| Formula | Symmetry | Functional | Result |
|---|---|---|---|
| SiC | Pnma, orthorhombic | r²SCAN | unit cell volume 584.6 Å³; number of atoms in the cell 56 |
| GeSi2O6 | C2, monoclinic | HSE06 | volume of the unit cell 239.9 Å³; number of atoms in the cell 18 |
| TeO2 | P4_32_12, tetragonal | PET-MAD-S 1.6 (machine-learned potential) | volume of the conventional unit cell 179.9 Å³; number of formula units Z 4; volume per atom 14.99 Å³ |
| MgInAsTe | R3m | r2SCAN+rVV10 | unit cell volume (hexagonal axes) 732.7 Å³; number of formula units Z 6 |
| Ca2Ge | P6_3/mmc, hexagonal | PBE | unit-cell volume (Z = 2) 162.0 Å³; volume per atom 27.01 Å³ |
| BeCd3Te4 | P-4m2 | SevenNet-0 (machine-learned potential) | unit cell volume (Z = 1) 259.0 Å³ |
| Si2GeSn | Cm | SevenNet-0 (machine-learned potential) | unit cell volume (24 atoms) 586.2 Å³ |
| Sb2Ga2STeSe4 | Cm, monoclinic | rev-vdW-DF2 | unit-cell volume 513.3 Å³; number of formula units Z 2 |